DFT results

We ran HSE06+SOC on holes in Ge3Te2Se [P3m1] and found that its Seebeck coefficient at 600 K (doping 1e+18 per cm³) is 484 μV/K, its Seebeck coefficient at 600 K (doping 1e+19 per cm³) is 347 μV/K, its Seebeck coefficient at 600 K (doping 1e+20 per cm³) is 166 μV/K and its Seebeck coefficient at 600 K (doping 1e+21 per cm³) is 72 μV/K.
We ran DFT-r2SCAN on CrMn2Pd [Cmcm, no. 63] and found that its largest atomic moment is 3.87 μB, its magnetisation is 0.86 T, its size of the spin polarisation at Fermi level is 12 % and its lead of parallel spins over the best other order is -491 meV per magnetic atom.
We ran DFT-r2SCAN on V5WSi2 [P-4m2, no. 115] and found that its density is 7.82 g/cm³, its energy above competing phases is 2 meV/atom, its cohesive energy is 5.56 eV/atom and its states at Fermi level is 1.13 per eV per atom.
We ran DFT-r2SCAN on Sc2CuAl9 [P4/mmm, no. 123] and found that its volume is 16.3 Å³ per atom.
We ran r²SCAN+SOC on p-type conduction in CaZn2N2 [P-3m1, no. 164] and found that its highest power factor over relaxation time (with a coefficient of at least 100 microvolt per K, 300 K) is 8.8 ×10¹⁰ W/(m K² s).
When Sr3AlHO4 [I4/mcm, no. 140] is calculated with DFT-r2SCAN, the electron mass (in the ab plane) is 1.3 m_e and the electron mass (along c) is 0.55 m_e.
When Ti2Fe3Sn2 [R3m, no. 160] is calculated with DFT-HSE06, the calculated band gap is 0.00 eV.
We ran DFT-r2SCAN on substitutional Na on the Ba site (Na_Ba) in Ba2SrTeO6 [R-3, no. 148] (1 of 8 replaced) and found that its calculated widest gap near the Fermi level is 4.159 eV and its calculated gap between filled and empty levels is 0.000 eV.